According to WC, NaCl-type HgTe has a unit cell volume of 217.6 Å³ and a number of atoms in the cell of 8.

At the OFR2 level, HfTiMnNi (space group P4mm) shows a unit cell volume (4 atoms) of 56.61 Å³.

At the HSE06 level, Mg3S2Se (space group Cc) shows a unit cell volume of 570.7 Å³ and a number of formula units Z of 4.

At the r2SCAN+rVV10 level, V-phase Sc₂AlSi₂ shows a unit cell volume (10 atoms) of 172.3 Å³.

According to PET-MAD-S 1.6 (machine-learned potential), Al₃P₂N (space group P-4m2) has a unit cell volume of 197.2 Å³, a number of formula units Z of 2 and a volume per atom of 16.43 Å³.

According to r2SCAN+rVV10, MnTiSe₄ (space group P2/m) has a unit cell volume of 129.8 Å³ and a number of formula units Z of 1.

At the HSE06 level, Sr₃IrO₅ (space group C2/c) shows a unit cell volume of 1572 Å³ and a number of formula units Z of 12.

According to revTPSS, L21 Co₂TiAl has a unit cell volume of 192.2 Å³, a number of atoms in the cell of 16 and a volume per atom of 12.01 Å³.